First-principles data

full-Heusler MnRh2Ge | r²SCAN+D3 | volume of the unit cell (Z = 4): 217.0 Å³
Pd3NbTe3 in Amm2 | r²SCAN+rVV10 | volume of the unit cell: 1214 Å³ | number of atoms in the cell: 56
RhCsSe2 in R3m | r²SCAN | volume of the unit cell (hexagonal axes): 307.9 Å³ | number of atoms in the cell: 12
SnHg2Se2Te in Immm | MACE-MPA-0 (machine-learned potential) | volume of the unit cell (Z = 2): 323.8 Å³
Bi2Al4AsSb in P-42m | r²SCAN | volume of the unit cell: 231.4 Å³ | number of atoms in the cell: 8
CuMoO4 in C2/c | MACE-MPA-0 (machine-learned potential) | volume of the unit cell (24 atoms): 302.0 Å³ | volume per atom: 12.58 Å³
VHf2Sc in Pmm2 | PET-OMat-S (machine-learned potential) | volume of the unit cell: 82.51 Å³ | number of atoms in the cell: 4 | volume per atom: 20.63 Å³
YO (yttrium(II) oxide) in Pmmn | r²SCAN | volume of the unit cell: 224.5 Å³ | number of atoms in the cell: 12
ZnReTaY in F-43m | MACE-MPA-0 (machine-learned potential) | volume of the unit cell: 285.1 Å³ | number of formula units Z: 4
ordered AlP0.75As0.25 in P-4m2 | GFN1-xTB (tight binding) | volume of the unit cell (8 atoms): 171.6 Å³
Pt6WV in P-6m2 | HSE | volume of the unit cell (8 atoms): 118.6 Å³ | volume per atom: 14.82 Å³
Al3LaC3 in P6_3/mmc | GGA-PBEsol | volume of the unit cell (14 atoms): 186.2 Å³
PtHgCs2F6 in I4/mmm | r²SCAN+rVV10 | volume of the unit cell: 389.6 Å³ | number of formula units Z: 2
ZrHg3Se2Cl6 in P2_1/c | r²SCAN+rVV10 | volume of the unit cell: 646.3 Å³ | number of atoms in the cell: 24 | volume per atom: 26.93 Å³
NaHSe in R-3m | r²SCAN | volume of the unit cell (hexagonal axes): 345.0 Å³ | number of atoms in the cell: 18
AlBN2 in P3m1 | SCAN | volume of the unit cell: 32.72 Å³ | number of atoms in the cell: 4 | volume per atom: 8.179 Å³